DFT results

zirconium monogermanide (ZrGe) (Cmcm, No. 63) / DFT-PBEsol / average DOS within approximately ±0.2 eV of the Fermi level 0.325 states/eV per atom / mean magnitude of the group velocity on the Fermi surface 4.365 10⁵ m/s